Computed values

According to SevenNet-0 (machine-learned potential), CuRu$_2$Co (space group P4/mmm) has a volume of the unit cell (Z = 1) of 51.27 Å³. According to rev-vdW-DF2, SnSeTe (space group P-3m1) has a volume of the conventional unit cell of 337.4 Å³ and a number of atoms in the cell of 12. At the DFT-r2SCAN level, MgMo2O7 (space group P21/c) shows a cell volume (Z = 4) of 633.2 Å³. According to CHGNet 0.3.0+D3(BJ) (machine-learned potential), Bi$_2$OS$_2$ (space group P4/nmm) has a unit-cell volume (Z = 2) of 209.3 Å³. At the DFT-r2SCAN level, SrBrO$_4$Cl (space group Cm) shows a volume of the unit cell of 234.6 Å³, a number of atoms in the cell of 14 and a volume per atom of 16.76 Å³. According to DFT-r2SCAN, In$_2$RaO$_4$ (space group Fd$\bar{3}$m) has a unit-cell volume (Z = 8) of 927.9 Å³. At the DFT-HSE06 level, AgCuAu$_6$Sc$_4$ (space group I4mm) shows a unit cell volume (Z = 2) of 433.3 Å³. According to DFT-r2SCAN, AlB$_4$NP$_4$ (space group R3m) has a unit cell volume (hexagonal axes) of 359.8 Å³ and a number of formula units Z of 3. According to DFT-r2SCAN, AlGa$_4$InSb$_6$ (space group P3m1) has a cell volume V (12 atoms) of 359.6 Å³ and a volume per atom of 29.97 Å³. At the DFT-r2SCAN level, c-ZrO$_2$ shows a volume of the unit cell of 132.0 Å³ and a number of formula units Z of 4. At the DFT-r2SCAN level, PbPtTi$_6$ (space group Pm$\bar{3}$) shows a volume of the unit cell of 136.0 Å³, a number of formula units Z of 1 and a volume per atom of 17.00 Å³. At the DFT-r2SCAN level, Ga8BiAs7 (space group F-43m) shows a volume of the conventional unit cell of 1524 Å³ and a number of atoms in the cell of 64. According to DFT-r2SCAN, HgAu$_5$ (space group C2/m) has a volume of the conventional unit cell of 217.3 Å³, a number of atoms in the cell of 12 and a volume per atom of 18.11 Å³. At the DFT (LDA) level, Zr2Se3S (space group Cm) shows a volume of the unit cell of 273.5 Å³ and a number of formula units Z of 2. At the Stillinger-Weber (force field) level, Cd$_8$SSe$_2$Te$_5$ (space group Pmm2) shows a cell volume (16 atoms) of 497.6 Å³. At the RPBE level, GeSi$_5$C$_6$ (space group P31m) shows a cell volume V of 132.1 Å³, a number of formula units Z of 1 and a volume per atom of 11.01 Å³.